According to HSE, Al2 Ga2 N1 P3 [Cm, #8] (+2% biaxial strain in (100), no Poisson relaxation) has a mean NN distance of 2.171 angstrom, a shortest Al nearest-neighbour distance of 1.958 angstrom and a longest Al–neighbour distance in the first coordination sphere of 2.121 angstrom.

At the r²SCAN level, Ni4Cu3Zn [I4/mmm] (-2.4% biaxial strain in the (100) plane, other dimensions held) shows a mean NN distance of 2.370 angstrom, a shortest Ni nearest-neighbour distance of 2.362 angstrom and a longest Ni–neighbour distance in the first coordination sphere of 2.419 angstrom.

At the r²SCAN level, Ba1 Cu3 O5 Sr1 [Amm2, #38] (-3% biaxial strain in (001), no Poisson relaxation) shows a mean NN distance of 2.032 angstrom, a shortest O nearest-neighbour distance of 1.854 angstrom and a longest O–neighbour distance in the first coordination sphere of 2.003 angstrom.

According to GGA-PBEsol, the (100) surface of BaMnRhP2 [I-4m2] (7.8 Å film) has a mean NN distance of 2.437 angstrom, an extent of the slab's atomic coordinates along the surface normal of 6.592 angstrom and a min. internuclear distance of 2.219 angstrom.

At the r²SCAN level, a (100)-oriented surface of Al1 Ca1 Mg1 Pt2 [I-4m2, #119] (t<sub>film</sub> = 10.2 Å) shows a mean NN distance of 2.622 angstrom, an extent of the slab's atomic coordinates along the surface normal of 8.489 angstrom and a min. internuclear distance of 2.448 angstrom.

At the r²SCAN level, Hf1 Ir1 [Pm-3m, #221] (lattice fixed to that of TiIr) shows a mean NN distance of 2.691 angstrom and an average Hf-site bond length (8 nearest neighbors) of 2.691 angstrom.

At the GGA-PBEsol level, Ga1 Ir2 Mn1 [P4/mmm, #123] (spin spiral, turn angle 120°) shows a mean NN distance of 2.604 angstrom.

At the GGA-PBEsol level, UNiP2 [P4/nmm] (+1.5% biaxial strain in the (001) plane, other dimensions held) shows a mean NN distance of 2.529 angstrom, a shortest U nearest-neighbour distance of 2.833 angstrom and a longest U–neighbour distance in the first coordination sphere of 3.010 angstrom.

At the HSE level, barium germanate [R-3m, #166] (lattice fixed to that of BaSiO<sub>3</sub>) shows a mean NN distance of 2.028 angstrom and an average Ge-site bond length (6 nearest neighbors) of 1.869 angstrom.

At the HSE06+D3 level, TeSe2 [C2] (-3% uniaxial strain along [010], other dimensions held) shows a mean NN distance of 2.443 angstrom, a shortest Se nearest-neighbour distance of 2.379 angstrom and a longest Se–neighbour distance in the first coordination sphere of 2.572 angstrom.

According to r²SCAN, a (10-11)-oriented surface of Ni1 Si1 Ta1 [R-3m, #166] (t<sub>film</sub> = 13.2 Å) has a mean NN distance of 2.371 angstrom, an extent of the slab's atomic coordinates along the surface normal of 12.15 angstrom and a min. internuclear distance of 2.325 angstrom.

According to HSE06+D3, an ultrathin sheet of C1 I2 Y2 [P-3m1, #164] (2 layers thick) has a mean NN distance of 2.779 angstrom, an out-of-plane distance between the outermost atoms of 17.50 angstrom and a mean interlayer distance of 10.59 angstrom.

At the GGA-PBEsol level, Cu2 Fe1 Ga1 [P4/mmm, #123] (lattice fixed to that of FeNi<sub>2</sub>Ga) shows a mean NN distance of 2.515 angstrom and an average Cu-site bond length (12 nearest neighbors) of 2.519 angstrom.

At the r²SCAN level, Ba1 Bi1 N3 [Pm-3m, #221] (lattice fixed to that of BaBiO<sub>3</sub>) shows a mean NN distance of 2.366 angstrom and an average N-site bond length (2 nearest neighbors) of 2.185 angstrom.

According to r²SCAN, a (110)-oriented surface of Ba5 Ga1 [P4/mmm, #123] (t<sub>film</sub> = 11.7 Å) has a mean NN distance of 3.901 angstrom, an extent of the slab's atomic coordinates along the surface normal of 9.843 angstrom and a min. internuclear distance of 3.409 angstrom.

At the r²SCAN level, Al2 Ga1 Hf2 W1 [C2/m, #12] (sheared by +6.75% between the [001] and [010] axes) shows a mean NN distance of 2.724 angstrom, a shortest W nearest-neighbour distance of 2.608 angstrom and a longest W–neighbour distance in the first coordination sphere of 2.699 angstrom.

At the r²SCAN level, the (001) surface of V2Rh3 [Immm] (13.7 Å film) shows a mean NN distance of 2.564 angstrom, an extent of the slab's atomic coordinates along the surface normal of 12.24 angstrom and a min. internuclear distance of 2.546 angstrom.

At the r²SCAN level, Cd1 Hg3 Te4 [I-42m, #121] (lattice fixed to that of MgHg<sub>3</sub>Te<sub>4</sub>) shows a mean NN distance of 2.833 angstrom and an average Cd-site bond length (4 nearest neighbors) of 2.830 angstrom.

At the r²SCAN level, a (100)-oriented surface of Ta8 W1 [I4/mmm, #139] (t<sub>film</sub> = 14.7 Å) shows a mean NN distance of 2.768 angstrom, an extent of the slab's atomic coordinates along the surface normal of 12.83 angstrom and a min. internuclear distance of 2.678 angstrom.

According to r²SCAN, Ga1 I1 O6 Pb1 [P312, #149] (+1% biaxial strain in (0001), no Poisson relaxation) has a mean NN distance of 1.984 angstrom, a shortest Ga nearest-neighbour distance of 1.999 angstrom and a longest Ga–neighbour distance in the first coordination sphere of 1.999 angstrom.

At the HSE level, a (100)-oriented surface of Ge1 K2 Mg1 Se4 [I-42m, #121] (t<sub>film</sub> = 11.9 Å) shows a mean NN distance of 2.643 angstrom, an extent of the slab's atomic coordinates along the surface normal of 10.76 angstrom and a min. internuclear distance of 2.365 angstrom.

According to GGA-PBEsol, the (010) surface of TiVO4 [Imm2] (3.8 Å film) has a mean NN distance of 1.797 angstrom, an extent of the slab's atomic coordinates along the surface normal of 2.221 angstrom and a min. internuclear distance of 1.700 angstrom.

According to HSE, 87R-silicon carbide [R3m, #160] (+2.4% biaxial strain in (0001), no Poisson relaxation) has a mean NN distance of 1.897 angstrom, a shortest Si nearest-neighbour distance of 1.895 angstrom and a longest Si–neighbour distance in the first coordination sphere of 1.920 angstrom.

According to r²SCAN, Mg3PtZn2 [P4/mmm] (on the lattice of Mg3PtAu2) has a mean NN distance of 2.777 angstrom and an average Zn-site bond length (14 nearest neighbors) of 3.010 angstrom.